Ra3SrCa2Mo2O12 (P-4m2, #115); r²SCAN; average partial charge on radium by Bader partitioning 1.63 e; average partial charge on strontium by Bader partitioning 1.68 e; average partial charge on calcium by Bader partitioning 1.57 e; average partial charge on molybdenum by Bader partitioning 2.87 e; average partial charge on oxygen by Bader partitioning -1.29 e
Cs2UO2Se2 (C2/m, #12); r2SCAN+rVV10; average partial charge on cesium by Bader partitioning 0.83 e; average partial charge on uranium by Bader partitioning 2.58 e; average partial charge on oxygen by Bader partitioning -1.03 e; average partial charge on selenium by Bader partitioning -1.09 e
MgFe4Sn6 (I-42m); r²SCAN; average partial charge on magnesium by Bader partitioning 1.51 e; average partial charge on iron by Bader partitioning -0.16 e; average partial charge on tin by Bader partitioning -0.14 e
Cu3Mn3O8 (P43212, #96); r2SCAN+U; average partial charge on copper by Bader partitioning 1.00 e; average partial charge on manganese by Bader partitioning 1.96 e; average partial charge on oxygen by Bader partitioning -1.11 e
LaMgPt2P2 (P-3m1, #164); r²SCAN; average partial charge on lanthanum by Bader partitioning 1.68 e; average partial charge on magnesium by Bader partitioning 1.67 e; average partial charge on platinum by Bader partitioning -1.04 e; average partial charge on phosphorus by Bader partitioning -0.63 e
Sr8AuGa2 (Cm, #8); r²SCAN; average partial charge on strontium by Bader partitioning 0.98 e; average partial charge on gold by Bader partitioning -2.45 e; average partial charge on gallium by Bader partitioning -2.68 e
La3Au8Al3 (C2/m, #12); r²SCAN; average partial charge on lanthanum by Bader partitioning 1.68 e; average partial charge on gold by Bader partitioning -1.28 e; average partial charge on aluminum by Bader partitioning 1.74 e
CePa2O7 (R-3m, #166); r²SCAN; average partial charge on cerium by Bader partitioning 2.40 e; average partial charge on protactinium by Bader partitioning 3.01 e; average partial charge on oxygen by Bader partitioning -1.20 e
VMo2B2 (P4/mbm, #127); r²SCAN; average partial charge on vanadium by Bader partitioning 0.95 e; average partial charge on molybdenum by Bader partitioning 0.55 e; average partial charge on boron by Bader partitioning -1.02 e
YPd5Au2 (I4/mmm, #139); r²SCAN; average partial charge on yttrium by Bader partitioning 1.74 e; average partial charge on palladium by Bader partitioning -0.31 e; average partial charge on gold by Bader partitioning -0.10 e
Ac2MnSnS6 (P21/c, #14); r²SCAN; average partial charge on manganese by Bader partitioning 1.29 e; average partial charge on actinium by Bader partitioning 2.13 e; average partial charge on tin by Bader partitioning 1.65 e; average partial charge on sulfur by Bader partitioning -1.20 e
cadmium metavanadate (C2/m, #12); r²SCAN; average partial charge on cadmium by Bader partitioning 1.46 e; average partial charge on vanadium by Bader partitioning 2.31 e; average partial charge on oxygen by Bader partitioning -1.01 e
Mg3AsN (P4/mbm, #127); r²SCAN; average partial charge on magnesium by Bader partitioning 1.67 e; average partial charge on arsenic by Bader partitioning -2.46 e; average partial charge on nitrogen by Bader partitioning -2.54 e
InCr2S4 (Fd-3m); r²SCAN; average partial charge on indium by Bader partitioning 1.25 e; average partial charge on chromium by Bader partitioning 1.36 e; average partial charge on sulfur by Bader partitioning -0.99 e
Sr6Rh2Au (P-31m, #162); r²SCAN; average partial charge on strontium by Bader partitioning 1.12 e; average partial charge on rhodium by Bader partitioning -2.34 e; average partial charge on gold by Bader partitioning -2.06 e
TlCaRhF6 (Imma); r²SCAN; average partial charge on thallium by Bader partitioning 0.90 e; average partial charge on calcium by Bader partitioning 1.68 e; average partial charge on rhodium by Bader partitioning 1.69 e; average partial charge on fluorine by Bader partitioning -0.71 e
AgZnNiF6 (C2/c); r2SCAN+U; average partial charge on silver by Bader partitioning 1.30 e; average partial charge on zinc by Bader partitioning 1.52 e; average partial charge on nickel by Bader partitioning 1.51 e; average partial charge on fluorine by Bader partitioning -0.72 e
La5CoGa (C2/c, #15); r²SCAN; average partial charge on lanthanum by Bader partitioning 0.66 e; average partial charge on cobalt by Bader partitioning -1.63 e; average partial charge on gallium by Bader partitioning -1.67 e
SrMg2IrGa (P4/mmm, #123); r²SCAN; average partial charge on strontium by Bader partitioning 1.29 e; average partial charge on magnesium by Bader partitioning 1.32 e; average partial charge on iridium by Bader partitioning -3.78 e; average partial charge on gallium by Bader partitioning -0.16 e
RaGeN2 (Cmce, #64); r²SCAN; average partial charge on radium by Bader partitioning 1.52 e; average partial charge on germanium by Bader partitioning 1.94 e; average partial charge on nitrogen by Bader partitioning -1.73 e
dilithium tungstate-I; r²SCAN; average partial charge on lithium by Bader partitioning 0.90 e; average partial charge on tungsten by Bader partitioning 2.96 e; average partial charge on oxygen by Bader partitioning -1.19 e
HfGaAl (Imma, #74); r²SCAN; average partial charge on hafnium by Bader partitioning 0.92 e; average partial charge on gallium by Bader partitioning -1.37 e; average partial charge on aluminum by Bader partitioning 0.45 e
C4H16Cl4CuN6 (C2/c); r2SCAN+rVV10; average partial charge on copper by Bader partitioning 0.96 e; average partial charge on carbon by Bader partitioning 1.08 e; average partial charge on nitrogen by Bader partitioning -1.31 e; average partial charge on hydrogen by Bader partitioning 0.32 e; average partial charge on chlorine by Bader partitioning -0.64 e
Th2CH (P3m1, #156); r²SCAN; average partial charge on thorium by Bader partitioning 1.45 e; average partial charge on carbon by Bader partitioning -2.10 e; average partial charge on hydrogen by Bader partitioning -0.81 e